Computed values

We ran r2SCAN+rVV10 on monoclinic MoO₂ (101̄)/tetragonal Hf₂Ge (112), lattice match 2 and found that its W_sep is 3.38 J/m^2, its minimum interfacial distance is 1.91 Å and its Φ(film) − Φ(substrate) is 2.57 eV.
When F-43m AlAs(110) on Ia-3 La2O3(110) is calculated with r2SCAN+rVV10, the W_sep is 1.88 J/m^2, the minimum interfacial distance is 1.77 Å and the interface dipole Δ is 3.38 eV.
When rhombohedral RbHoSe₂ (101̄1)/monoclinic TiS₃ (001) is calculated with r2SCAN+rVV10, the W_sep is 0.26 J/m^2, the minimum interfacial distance is 3.41 Å and the interface dipole Δ is -0.95 eV.
When triclinic HfZrO₄ (101) [baddeleyite (-101)]/monoclinic MgV₂O₆ (001) is calculated with r2SCAN+rVV10, the W_sep is 1.43 J/m^2, the minimum interfacial distance is 1.86 Å and the interface dipole Δ is -0.19 eV.
We ran r2SCAN+rVV10 on Fe (110) in contact with C40-structured TaSi₂ (101̄1) (remark: this method failed its lab check) and found that its W_sep is 3.76 J/m^2, its work of adhesion Wad (at most 2γ_metal) is 3.76 J/m^2 and its Young's contact angle is 71 deg.
When tetragonal ZrSiSe (001)/tetragonal CdZnTe₂ (100) [zincblende (110)] is calculated with r2SCAN+rVV10 (remark: this method failed a lab check: work of separation), the W_sep is 0.24 J/m^2.
We ran r2SCAN+rVV10 on hexagonal Mg (0001)/trigonal SrZn₂As₂ (0001) (remark: this method failed a lab check: work of separation) and found that its W_sep is 0.905 J/m^2.
When Fm-3m Pd(100) on Im-3 IrAs3(100) is calculated with r2SCAN+rVV10 (remark: this method failed a lab check: work of separation), the W_sep is 3.31 J/m^2.
When cubic FeCo (110)/cubic SrTiO₃ (110) is calculated with r2SCAN+rVV10 (remark: this method failed a lab check: work of separation), the W_sep is 1.57 J/m^2.
When P-6m2 MoP(10-11) on Fm-3m TmN(100) is calculated with r2SCAN+rVV10 (remark: this method failed a lab check: work of separation), the W_sep is 1.67 J/m^2.
We ran r2SCAN+rVV10 on Imma BaAg2(121) on Fm-3m PbSe(100) (remark: this method failed a lab check: work of separation) and found that its W_sep is 0.91 J/m^2.
When hexagonal MoTe₂ (0001)/cubic BeS (111)B is calculated with r2SCAN+rVV10, the W_sep is 0.325 J/m^2, the minimum interfacial distance is 3.05 Å and the interface dipole Δ is -1.09 eV.